DFT (PBEsol) run on Sr2CoAl in R3m (remark: without LO-TO splitting) finished: highest zone-center phonon frequency = 315 cm-1
r2SCAN meta-GGA run on CaRh2Ge2 in I4/mmm (remark: without LO-TO splitting) finished: highest zone-center phonon frequency = 266 cm-1